With r²SCAN+rVV10, we obtain for Sr3GaP3 (space group Cmce) a shear modulus of 29.8 GPa, a Young's modulus of 75.3 GPa, a Poisson ratio of 0.26, a density of 3.82 g/cm³, a hydrostatic bulk modulus of 53.1 GPa and a universal anisotropy index of 0.12.
Calculations on Na2ThSnTe4 (space group P2/m) with r²SCAN+rVV10 yield a field gradient Vzz (Th) of -12.1 ×10²¹ V/m², a field gradient's asymmetry (Th) of 0.53, a quadrupole coupling size (Th) of 909 MHz, a highest NQR line (Th) of 260 MHz, a field gradient Vzz (Sn) of 3.06 ×10²¹ V/m² and a field gradient's asymmetry (Sn) of 0.07.
Calculations on Ba6SbAs2I3 (space group C2/m) with r²SCAN+rVV10 yield an energy above hull of 3 meV/atom, a cohesive energy of 3.94 eV/atom, a density of 4.80 g/cm³ and a formation energy with spin-orbit coupling of -1.718 eV/atom.
Calculations on O on F's site in BaMgF4 (space group Cmc21) (site 4a at 0 0.48 0.35) with r²SCAN with HSE06 band edges yield a transition level above valence band (+2/+1) of 0.78 eV, a transition level below conduction band (+2/+1) of 8.53 eV, a transition level above valence band (+1/0) of 1.91 eV, a transition level below conduction band (+1/0) of 7.41 eV, a transition level above valence band (0/-1) of 4.32 eV and a transition level below conduction band (0/-1) of 5.00 eV.
Calculations on MgIn2F4 (space group C2/c) with r2SCAN meta-GGA yield a strongest infrared line of 401 cm-1, a strongest infrared line's intensity of 404 km/mol, a total infrared intensity of 2585 km/mol and a highest polar longitudinal frequency of 479 cm-1.
Calculations on MgFeRh (space group P4/nmm) with r2SCAN meta-GGA yield a nearest neighbours (Fe–Rh) of 2.55 Å and a nearest neighbours (Mg–Rh) of 2.68 Å.
With r2SCAN meta-GGA, we obtain for TlAc2PuO8 (space group P2/m) an energy of formation of -2.6 eV per atom.
With HSE06 hybrid DFT, we obtain for ordered Mg0.5Zn0.5SO4 (space group P2_1/c) a calculated band gap of 6.9 eV.